Crystal  Space group  Functional  Calculated minimum vertical gap between the valence and conduction bands [eV]  Density ρ [g/cc]  Energy relative to the most stable decomposition products [meV/atom]
MgZnSe2  I-42d  HSE06  2.97  4.15  12